Computed values

Compound; Symmetry; Method; Harmonic heat capacity at 298 K by a learned potential [J/(mol K)]
GaNbWO₆; P1̄, No. 2; PET-MAD, harmonic, at constant volume, on a structure that the potential relaxed and DFT didn't; 168.3